{"formula": "Cd2AsCl2", "sg": "No. 14", "case": "hydrogen interstitial defect (H_i), Δμ at the growth limit of lowest defect ΔHf", "xc": "r²SCAN+rVV10 with HSE06 band edges", "formation energy with Fermi level at valence band top (charge +1) [eV]": 0.86, "formation energy with Fermi level at valence band top (charge -1) [eV]": 2.45}
{"formula": "YRhIn", "sg": "No. 189", "xc": "DFT (r2SCAN)", "net magnetic moment [μB/atom]": 0.00}
{"formula": "HfTiNi2Cu2Al2", "sg": "No. 115", "xc": "DFT (r2SCAN)", "colour CIELAB (L*)": 71, "colour CIELAB (a*)": -1, "colour CIELAB (b*)": -2, "colour CIELAB (C*)": 2}
{"formula": "BaMgAlSi2", "sg": "No. 119", "xc": "DFT (r2SCAN)", "quadrupole coupling size (Mg) [MHz]": 1.79, "highest NQR line (Mg) [MHz]": 0.538, "field gradient Vzz (Al) [×10²¹ V/m²]": 0.09, "field gradient's asymmetry (Al)": 0.00, "quadrupole coupling size (Al) [MHz]": 0.318, "highest NQR line (Al) [MHz]": 0.095}